{"compound": "La4Pt4Bi3Sb", "space_group": "No. 215", "method": "r2SCAN", "conventional cell volume [Å³]": 330.5, "number of formula units Z": 1}
{"compound": "Gd2Ru7Tl2In14", "space_group": "No. 65", "method": "PBE+U", "conventional cell volume (50 atoms) [Å³]": 1108}
{"compound": "Ti3GeO8", "space_group": "No. 123", "method": "PBE+U", "conventional cell volume (12 atoms) [Å³]": 114.2}
{"compound": "Hf3TaC", "space_group": "No. 221", "method": "LDA+SOC", "conventional cell volume (5 atoms) [Å³]": 86.04}
{"compound": "RuCu3", "space_group": "No. 225", "method": "PET-OMat-S (machine-learned potential)", "conventional cell volume (16 atoms) [Å³]": 200.5}
{"compound": "K6Sb7As7", "space_group": "P3", "method": "PBE", "conventional cell volume (20 atoms) [Å³]": 833.6}
{"compound": "LiAlSe2", "space_group": "I-42d", "method": "r2SCAN", "conventional cell volume (Z = 4) [Å³]": 370.1}
{"compound": "BaFeSn", "space_group": "No. 2", "method": "r2SCAN", "conventional cell volume (Z = 26) [Å³]": 2360}